GexPt1−xTe (x = 0.867) (R3m), random substitutional alloy by r2SCAN+rVV10 -> formation energy -0.03 eV atom⁻¹
PtPd2Ti (Cmcm) by r2SCAN -> d_NN(Ti–Pt) 2.72 angstrom, Pd–Pd nearest-neighbor distance 2.73 angstrom
BiLa5As4 (I4/mmm) by r2SCAN+rVV10 -> d_NN(La–As) 3.03 angstrom, d_NN(La–Bi) 3.14 angstrom
Cs2H6GeO6 (R-3) by r2SCAN -> Voigt–Reuss–Hill shear modulus 6.13 GPa, polycrystalline Young's modulus (Hill) 16.58 GPa, elastic modulus C11 37.59 GPa, elastic modulus C12 20.06 GPa, elastic modulus C13 15.74 GPa
HfPo (Fm-3m) by PBEsol+SOC -> formation energy 0.39 eV atom⁻¹
Al4AgNi3 (Im-3m) by EAM (force field) -> V/N 14.6 Å³/atom
Pt2Rh3Fe2 (Cmmm) by r2SCAN -> density of states at the Fermi level with spin-orbit coupling 0.94 per eV per atom, cohesive energy including spin-orbit coupling 5.15 eV atom⁻¹
Ga2ZnCuBa (I-4m2) by HSE06 -> electronic DOS in a window of about ±0.2 eV centered on the Fermi energy 0.490 states/eV per atom, Voigt–Reuss–Hill shear modulus 27.02 GPa, polycrystalline Young's modulus (Hill) 68.94 GPa, elastic modulus C11 108.0 GPa, elastic modulus C12 9.81 GPa, elastic modulus C13 39.93 GPa
cervantite (SbO2) by HSE06 -> electronic contribution to the dielectric constant 4.59, refractive index (RI) 2.14, double refraction 0.117, below-bandgap Fresnel reflectance 0.132, electronic polarisability 5.09 Å³ per formula unit [experiment: refractive index 2 (cervantite, at 589 nm, single value listed)]
monoclinic ZrO2 (P21/c), Ge–Si complex (GeZr–SiZr) by HSE06 (remark: a level of Ge_Zr–Si_Zr may be missing; shallow levels aren't counted) -> q_max (most positive stable charge) 1 e
NbAlSr2O6 (Fm-3m) by r2SCAN + spin-orbit coupling -> depth of the split-off band below the valence-band maximum 0.018 eV, SOC-induced valence-band spin splitting 0.00 meV, valence-band spin-splitting coefficient α 0.00 eV Å, spin-orbit split-off energy of the conduction band 0.10 eV, spin splitting of the conduction band 0.00 meV
Ge3P4 (Fd-3m) by WC -> electronic DOS in a window of about ±0.4 eV centered on the Fermi energy 0.499 states/eV per atom
Ag3Sc3HfSe8 (R-3m) by r2SCAN -> formation energy -1.30 eV atom⁻¹
Co2TaScSb2 (Pmn21) by HSE06 + spin-orbit coupling -> Seebeck coefficient at zero doping and 600 K with 1/τ(E) ∝ DOS(E) 424 uV/K, Seebeck coefficient at zero doping and 900 K with 1/τ(E) ∝ DOS(E) 201 uV/K
Ac3YCs4O8 (R-3m) by r2SCAN -> principal component of the electric field gradient at the yttrium site 7.32 ×10²¹ V/m², EFG asymmetry parameter η at the Y site 0.00, principal component of the electric field gradient at the actinium site 53.9 ×10²¹ V/m², EFG asymmetry parameter η at the Ac site 0.33
Sr2P2TeO9 (P-1) by r2SCAN -> F_vib including zero-point energy at 50 K 80 meV/atom, F_vib including zero-point energy at 100 K 78 meV/atom, F_vib including zero-point energy at 200 K 68 meV/atom, F_vib including zero-point energy at 298 K 50 meV/atom, F_vib including zero-point energy at 600 K -36 meV/atom, F_vib including zero-point energy at 1000 K -203 meV/atom
HfAu3 (Pmmn) by r2SCAN -> ħω_p 4.8 eV, RMS Fermi speed 0.63 ×10⁶ m/s, spin-summed Fermi-level DOS 0.40 per eV per atom, electron–phonon coupling constant λ 0.39, transport electron-phonon coupling constant 0.41, phonon energy ħω where cumulative λ_tr(ω) reaches λ_tr/2 8.9 meV
CH4 (I-43m), 1.5 GPa by LDA (remark: doubtful: the pseudopotential, basis or grid may have caused an error) -> V/N 6.7 Å³/atom
CuAs2Se (P3m1) by r2SCAN+rVV10 -> bulk modulus 53 GPa
KCdCO3F (P-6c2), holes by r2SCAN + spin-orbit coupling (remark: The holes are so heavy that they may hop rather than move in bands, which the calculation assumes) -> max. power factor/τ (T = 300 K) 23 ×10¹⁰ W/(m K² s), max. power factor/τ (T = 600 K) 21 ×10¹⁰ W/(m K² s), max. power factor/τ (T = 900 K) 18 ×10¹⁰ W/(m K² s)
Ba2ZnUTe5 (Cmc21) by r2SCAN+rVV10 -> d_NN(Zn–Te) 2.58 angstrom, d_NN(U–Te) 3.01 angstrom, d_NN(Ba–Te) 3.40 angstrom
MoW3Te6Se2 (P3m1), n-type carriers by r2SCAN + spin-orbit coupling (remark: The undoped crystal's own electrons and holes change the coefficient by 10 μV/K or more up to 10¹⁸ per cm³ at 300 K, up to 10¹⁹ at 600 K and up to 10²⁰ at 900 K, and the second set's often at heavier doping and lower temperature too. Those values hang on the gap, and on giving electrons and holes the same relaxation time. r2SCAN usually makes a gap too narrow. HSE06 gives these bands a gap of 0.30 eV) -> S (300 K, doping 1e+18 cm⁻³) -169 uV/K, S (300 K, doping 1e+19 cm⁻³) -235 uV/K, S (300 K, doping 1e+20 cm⁻³) -64 uV/K
V5Mg8O16 (C2/m) by r2SCAN+U -> calculated density 3.96 g/cc, decomposition energy (negative if stable) 78 meV/atom
Sn2Cd2AsP3 (C2) by r2SCAN+rVV10 and r2SCAN -> maximum thickness-shear-mode (TSM) coupling coefficient k² 0.2 %, maximum effective transverse piezoelectric coefficient e_31,f 0.14 C/m², energy harvesting figure of merit in the optimum orientation 0.2 GPa